DFT results

r2SCAN run on SrY₃Zn₄ [P4/mmm, No. 123] finished: interband imaginary permittivity ε″ at 0.5 eV = 41, interband imaginary permittivity ε″ at 0.75 eV = 28, interband imaginary permittivity ε″ at 1 eV = 17, interband imaginary permittivity ε″ at 1.25 eV = 16, interband imaginary permittivity ε″ at 1.5 eV = 16, interband imaginary permittivity ε″ at 2 eV = 17
PBEsol run on BaTiS₄ [C2/c, No. 15] finished: formation enthalpy = -1.35 eV/atom
r2SCAN+rVV10 run on NaAg₂SbCl₆ [R3, No. 146] finished: principal EFG component Vzz at the Na site = 0.13 ×10²¹ V/m², EFG asymmetry parameter η at the Na site = 0.00, absolute value of the nuclear quadrupole coupling constant of sodium = 0.327 MHz, highest nuclear quadrupole resonance frequency of sodium = 0.163 MHz, principal EFG component Vzz at the Sb site = -0.73 ×10²¹ V/m², EFG asymmetry parameter η at the Sb site = 0.00
PBEsol run on HfTi₂Si₆ [C222, No. 21] finished: density of states within about 0.2 eV of the Fermi energy = 0.402 states/eV per atom, shear modulus (VRH average) = 116.1 GPa, aggregate Young's modulus Y (VRH) = 277.2 GPa, isotropic Poisson ratio (VRH) = 0.194, isotropic aggregate VP = 7.369 km/s, transverse elastic wave velocity in the polycrystal = 4.542 km/s
r2SCAN with spin–orbit coupling run on ThCoBi [F4̄3m, No. 216] finished: r²SCAN bandgap including SOC = 0.65 eV
r2SCAN run on Hf₄Ru₃Cu [Pmmm, No. 47] finished: bare conduction-electron plasma energy Ep = 4.15 eV, minimum Drude plasma frequency over polarization directions = 3.68 eV, energy of the lowest plasmon mode = 12.80 eV, opaque-surface solar absorptance α_sol = 46 %, light transmittance τv of a 10 nm layer = 24 %, bandwidth of hyperbolic dispersion = 0.00 eV
r2SCAN+U run on Mn₄Fe₄F₂₅ [P1, No. 1] finished: calculated band gap Eg = 0.74 eV
r2SCAN with HSE06 band edges run on clinoenstatite (MgSiO3) [P21/c], interstitial Mg, in the growth that favours it most (remark: further charges may be stable) finished: defect formation enthalpy with the Fermi energy at midgap = 1.36 eV
r2SCAN run on yttrium monosilicate [Pnma, No. 62] finished: length of lattice vector a = 8.825 Å, lattice constant b = 6.797 Å, c lattice constant = 7.969 Å, crystal density = 3.973 g/cm^3, average nearest-neighbor distance = 1.823 Å [measured: Y2SiO5 (C2/c): density 4.44 g/cm³ (single crystal, X-ray density, X-ray diffraction)]
HSE06 run on Cd₄SSe₃ [Pm, No. 6], -1.6% biaxial strain in the (001) plane finished: softest optical mode frequency at q = 0 (negative if unstable) = 35.07 cm⁻¹
r2SCAN run on LiAuMoSe₄ [I4̄, No. 82] finished: crystal density = 5.351 g/cm^3, average nearest-neighbor distance = 2.401 Å, length of lattice vector a = 5.866 Å, c lattice constant = 11.10 Å, mean Au-site bond distance (CN = 4) = 2.578 Å
r2SCAN run on Y3TeO7 [Cmcm] finished: volume-normalized absorption cross section of a small nanosphere in water (400–700 nm) = 1.1 μm²/μm³, volume-normalized absorption cross section of a small nanosphere in water (700–1350 nm) = 0.73 μm²/μm³